Compound & Symmetry & System & Method & Depth of the impurity acceptor level above the top of the valence band [eV] & Distance of the deepest charge transition level from the closer band edge [eV] \\
\hline
CuI$_{2}$LiMg$_{2}$Te$_{2}$ & P$\bar{4}$2$_{1}$m & Na$_\text{Mg}$ defect & r²SCAN, against HSE06's band edges & 0.83 & 0.83 \\